Crystal & Symmetry & System & Theory & Remark & Surface energy per unit area [J m-2] \\
\hline
Ta$_2$Be$_3$Zn & R-3m, No. 166 & (02-21) surface & r²SCAN+rVV10 & - & 2.9 \\
CsHSe & R3m, No. 160 & (11-20) surface, 14.0 Å film & sX-LDA & doubtful: it includes the strain energy of another functional's geometry & 0.2 \\
Ti$_2$CrRh & P4/mmm, No. 123 & (2 1 2) surface & r²SCAN & - & 2.5 \\
Mo5B6 & Cmmm & (170) surface & r²SCAN & - & 2.5 \\
Sb$_2$O$_2$Se & I4/mmm, No. 139 & (0 0 1) surface & r²SCAN & may be polar & 1.0 \\
MgTiO3 & P-1 & (010) surface, 9.7 Å film & r²SCAN+D3(BJ) & - & 1.3 \\
bixbyite Lu$_2$O$_3$ & - & (1 1 1) surface & r²SCAN & - & 1.2 \\
TiSb$_2$ & I4/mcm, No. 140 & (1 1 0) surface & r²SCAN & - & 1.0 \\
lautite (CuAsS) & - & (1 0 0) surface, top layer CuS, then As & r²SCAN & - & 0.5 \\
ordered Sc$_{0.25}$Ga$_{0.75}$N & Cm, No. 8 & (0 1 0) surface & r²SCAN & - & 1.6 \\
CaZr$_2$Ir$_2$ & I4/mmm, No. 139 & (1 0 5) surface & r²SCAN & - & 1.5 \\
Heusler Ni2MnGe & Fm-3m & (111) surface, ending in half a plane of Mn over Ni & r²SCAN & - & 1.8 \\
Ag$_5$Al & P-3m1, No. 164 & (10-10) surface, 10.0 Å film & r²SCAN+SOC & doubtful: it includes the strain energy of another functional's geometry & 1.0 \\
KEr$_4$Ge$_4$ & Pnma, No. 62 & (0 0 1) surface & r²SCAN & - & 0.8 \\
Cs2RbTaO4 & R-3 & (11-20) surface & r²SCAN & - & 0.2 \\
Na$_5$H$_4$F & C2/m, No. 12 & (1 0 0) surface, 9.7 Å film & HSE & - & 0.7 \\